First-principles data

Sr5Al4 in C2/m, #12; r²SCAN; ρλ along the worst axis: 54.4 ×10⁻¹⁶ Ω m²
NbPd14Au in P4/mmm, #123; r²SCAN; ρλ along the worst axis: 15.3 ×10⁻¹⁶ Ω m²
BiHfSnO6 in P4_2nm, #102; r²SCAN; ρλ along the worst axis: 674 ×10⁻¹⁶ Ω m²
LaMg2Ga6 in Immm, #71; r²SCAN; ρλ along the worst axis: 27.2 ×10⁻¹⁶ Ω m²
Ho5Si3C in P63/mcm; r²SCAN; ρλ along the worst axis: 56.7 ×10⁻¹⁶ Ω m²
Sm-type Tm; r²SCAN; ρλ along the worst axis: 69.9 ×10⁻¹⁶ Ω m²
LaMnFeSi2 in I-4m2, #119; r²SCAN; ρλ along the worst axis: 108 ×10⁻¹⁶ Ω m²
La2NiZn7 in P-4m2; r²SCAN; ρλ along the worst axis: 21.6 ×10⁻¹⁶ Ω m²
Ni5Pd5Pt2 in C2/m, #12; r²SCAN; ρλ along the worst axis: 9.63 ×10⁻¹⁶ Ω m²; spin polarization of the current: 41 %
NiRh4Ir7 in P-1, #2; r²SCAN; ρλ along the worst axis: 10.4 ×10⁻¹⁶ Ω m²; spin polarization of the current: -17 %
Sr4MnAs4 in P4_2/nmc, #137; r2SCAN+rVV10; ρλ along the worst axis: 192 ×10⁻¹⁶ Ω m²; spin polarization of the current: 100 %
Zr4SiC2Sb in P-6m2, #187; r²SCAN; ρλ along the worst axis: 22.2 ×10⁻¹⁶ Ω m²